Simulation summary

r2SCAN predicts that Cu4 La3 Si4 (Immm) has a reflectance at 450 nm of 43 %, a reflectance at 550 nm of 46 %, a reflectance at 633 nm of 44 % and a reflectance at 650 nm of 44 %.
r2SCAN gives Au2 In1 Mg1 (Fm-3m) a reflectance at 450 nm of 81 %, a reflectance at 550 nm of 85 %, a reflectance at 633 nm of 84 % and a reflectance at 650 nm of 83 %.